Simulation summary

1. monoclinic yttrium rhodium silicide Y₃RhSi₃ (space group C2/m, no. 12): DFT (r2SCAN) cell volume 567.0 Å³, number of atoms in the cell 28
2. orthorhombic La₂ZnCd intermetallic (space group Pmm2, no. 25): SOGGA volume of the conventional unit cell 101.8 Å³, number of atoms in the cell 4
3. rhombohedral yttrium iridium hydride YIrH₆ (space group R3̄m, no. 166): DFT (r2SCAN) unit cell volume (hexagonal axes) 200.6 Å³, number of atoms in the cell 24, volume per atom 8.360 Å³
4. rhombohedral SnAsTe₃ (space group R3m, no. 160): optB88-vdW cell volume (hexagonal axes, 15 atoms) 458.1 Å³
5. cubic YVNi₄ intermetallic (space group F4̄3m, no. 216): DFT (r2SCAN) (remark: not the ground state) unit cell volume 328.7 Å³, number of formula units Z 4, volume per atom 13.70 Å³
6. orthorhombic In₂AlPdPt₂Zr₃ (space group Amm2, no. 38): MACE-MPA-0 (machine-learned potential) cell volume V 345.3 Å³, number of atoms in the cell 18
7. Sr2CuSeO6 (space group I4/m): MACE-MPA-0 (machine-learned potential) volume of the unit cell (20 atoms) 243.6 Å³
8. monoclinic copper zinc tin sulphide (Cu₂ZnSnS₄) (space group C2, no. 5): DFT (r2SCAN) cell volume V 317.1 Å³, number of formula units Z 2
9. PtPd5 (space group C2/m): MACE-MPA-0 (machine-learned potential) unit cell volume (12 atoms) 185.4 Å³
10. tetragonal GdAg₂Hg₄ intermetallic (space group I4/mmm, no. 139): DFT (r2SCAN) cell volume 302.5 Å³, number of formula units Z 2
11. orthorhombic RhPb₂ intermetallic (space group Cmce, no. 64): DFT (r2SCAN) unit-cell volume (Z = 8) 556.1 Å³
12. trigonal Ni₈LiCu₃ intermetallic (space group P3̄m1, no. 164): hybrid DFT (HSE06) conventional cell volume 136.7 Å³, number of atoms in the cell 12
13. rhombohedral V₃Ru₄Zn intermetallic (space group R3̄m, no. 166): DFT (r2SCAN) volume of the unit cell (hexagonal axes, 24 atoms) 318.3 Å³, volume per atom 13.26 Å³
14. cubic Nb₃Rh intermetallic (space group Fm3̄m, no. 225): hybrid DFT (HSE06) unit cell volume 263.7 Å³, number of atoms in the cell 16
15. orthorhombic KBe₂B₃O₇ (space group Pmn2₁, no. 31): DFT (r2SCAN) volume of the unit cell (52 atoms) 582.9 Å³, volume per atom 11.21 Å³
16. monoclinic copper molybdenum fluoride CuMoF₈ (space group P2₁, no. 4): r²SCAN+U unit cell volume 292.0 Å³, number of atoms in the cell 20, volume per atom 14.60 Å³
17. trigonal silver indium aluminum oxide Ag₂InAlO₄ (space group P3̄m1, no. 164): DFT (r2SCAN) unit cell volume 102.6 Å³, number of atoms in the cell 8, volume per atom 12.82 Å³
18. tetragonal cesium zinc tin telluride Cs₂ZnSnTe₄ (space group I4̄2m, no. 121): GAM volume of the conventional unit cell (16 atoms) 692.5 Å³
19. Hf10ZrTiSn4Ge2 (space group Imm2): DFT-PBEsol cell volume V (36 atoms) 737.4 Å³, volume per atom 20.48 Å³
20. orthorhombic calcium selenide CaSe₃ (space group Cmcm, no. 63): DFT-PBEsol volume of the unit cell 410.3 Å³, number of atoms in the cell 16
21. rhombohedral Pb₂SeTe (space group R3̄m, no. 166): DFT (LDA) unit cell volume (hexagonal axes) 357.9 Å³, number of formula units Z 3
22. Hf3C2Sb (space group P63/mmc): DFT (r2SCAN) volume of the conventional unit cell (12 atoms) 187.9 Å³, volume per atom 15.66 Å³
23. Co5Ag3 (space group Pmm2): PET-OMat-S (machine-learned potential) volume of the unit cell 108.8 Å³, number of atoms in the cell 8
24. hexagonal Ru₄C₂SSe (space group P6̄m2, no. 187): DFT (r2SCAN) cell volume 103.1 Å³, number of formula units Z 1